Within DFT (r2SCAN), Tm4Ir7Ge6 [Im-3m, No. 229] is found to have a unit cell volume (Z = 2) of 569.2 Å³ and a volume per atom of 16.74 Å³. Within r²SCAN+rVV10, AcCuSO6 [P312] is found to have a unit cell volume (Z = 1) of 108.7 Å³.